Hf2O (space group P-31m) by r2SCAN+rVV10 => conventional cell volume (9 atoms) 136.1 Å³
AlB2-type vanadium diboride by TM => conventional cell volume (3 atoms) 23.14 Å³, volume per atom 7.714 Å³
Ta5VPtSb (space group Pmm2) by SevenNet-l3i5 (machine-learned potential) => conventional cell volume 140.8 Å³, number of atoms in the cell 8
Hg4S3Se (space group Pm) by HISS => conventional cell volume 209.6 Å³, number of formula units Z 1
half-Heusler PdMnSb (space group F-43m) by PET-OMat-S (machine-learned potential) => conventional cell volume 240.6 Å³, number of atoms in the cell 12
AlB7N8 (space group Cm) by PET-OMAD-S+D3(BJ) (machine-learned potential) => conventional cell volume 304.6 Å³, number of formula units Z 2, volume per atom 9.517 Å³
SrHfTeO6 (space group P312) by r²SCAN => conventional cell volume (9 atoms) 132.8 Å³, volume per atom 14.76 Å³
VAu3 (space group Pm-3m) by LDA => conventional cell volume (Z = 1) 64.83 Å³
Pd3Pb2S2 (space group R-3m) by SevenNet-0 (machine-learned potential) => conventional cell volume (hexagonal axes) 452.6 Å³, number of atoms in the cell 21, volume per atom 21.55 Å³
Mg2NiS2O2 (space group Cmmm) by r²SCAN => conventional cell volume (14 atoms) 184.5 Å³, volume per atom 13.18 Å³
Mg3ZnO4 (space group Cmmm) by rigid-ion Morse (force field) => conventional cell volume 150.5 Å³, number of formula units Z 2, volume per atom 9.407 Å³
Ce3Al (space group P63/mmc) by rVV10 => conventional cell volume (8 atoms) 213.4 Å³